DFT results

γ-InSe (R3m); r2SCAN+rVV10; conventional cell volume (hexagonal axes, 12 atoms) 353.2 Å³; volume per atom 29.43 Å³
NiP (nickel phosphide) (Pbca); r²SCAN; conventional cell volume (Z = 8) 200.0 Å³
Be3Eu3Si2As (P-6m2); r2SCAN+rVV10; conventional cell volume 174.1 Å³; number of atoms in the cell 9
intermetallic Ni2MnIn (P42/mmc); SevenNet-0 (machine-learned potential); conventional cell volume 224.9 Å³; number of formula units Z 4; volume per atom 14.06 Å³
wurtzite-derived Mg2PN3; HSE06; conventional cell volume 258.0 Å³; number of atoms in the cell 24; volume per atom 10.75 Å³
PdHg2 (P4/mmm); r²SCAN; conventional cell volume (Z = 1) 66.78 Å³
MgCs2GeCl6 (Fm-3m); WC; conventional cell volume 1097 Å³; number of formula units Z 4
Mg2HgTe3 (magnesium mercury telluride) (Imm2); r2SCAN+rVV10; conventional cell volume 405.7 Å³; number of atoms in the cell 12